Computed values

Task: estimate the r²SCAN result for Sr3La in P63/mmc.
Answer: unit-cell volume (8 atoms) 407.1 Å³

Q: What does PBEsol give for LiCuFe2Te2Se2 in P222_1?
A: The conventional cell volume (16 atoms) is 370.2 Å³.

Task: estimate the r²SCAN result for ordered Hf0.5Ti0.5GaAs in C2.
Answer: unit cell volume (12 atoms) 202.1 Å³

Task: estimate the PBEsol result for La3AsO6 in R-3.
Answer: volume of the conventional unit cell (hexagonal axes, 60 atoms) 983.5 Å³

Q: What does r²SCAN give for ScCoC2 in P4/nmm?
A: The unit cell volume (8 atoms) is 80.00 Å³.

Task: estimate the r²SCAN result for SrGa2O4 in Fd-3m.
Answer: volume of the conventional unit cell (56 atoms) 702.9 Å³

Q: What does vdW-DF2 give for C15 CsBi2?
A: The conventional cell volume (Z = 8) is 1046 Å³.

Task: estimate the HSE06+D3 result for RbInBr2 in Pnma.
Answer: conventional cell volume (Z = 4) 573.3 Å³ and volume per atom 35.83 Å³

Q: What does optB88-vdW give for MgAg2 in C2/c?
A: The cell volume V is 221.0 Å³ and the number of atoms in the cell is 12.

Q: What does r²SCAN give for Na2SbF5 (sodium pentafluoroantimonate(III)) in P1?
A: The volume of the unit cell is 120.7 Å³ and the number of atoms in the cell is 8.

Q: What does MACE-MPA-0 (machine-learned potential) give for ordered Hf0.25Zr0.75O2 in P-4m2?
A: The cell volume is 139.8 Å³ and the number of atoms in the cell is 12.

Task: estimate the SevenNet-0 (machine-learned potential) result for Ti5Fe4Ir in P4/mmm.
Answer: unit-cell volume (10 atoms) 133.7 Å³

Task: estimate the PET-OMat-S (machine-learned potential) result for HgAl2S4 in I-4.
Answer: cell volume V (Z = 2) 327.2 Å³

Q: What does r²SCAN give for CuAu-ordered Ga2PAs in P-4m2?
A: The cell volume is 85.82 Å³, the number of formula units Z is 1 and the volume per atom is 21.46 Å³.

Q: What does HSE06+D3 give for YZnAsS in P3m1?
A: The unit cell volume (Z = 1) is 87.56 Å³.

Task: estimate the r²SCAN+rVV10 result for LaHfN2 in R-3m.
Answer: unit cell volume (hexagonal axes, Z = 3) 170.4 Å³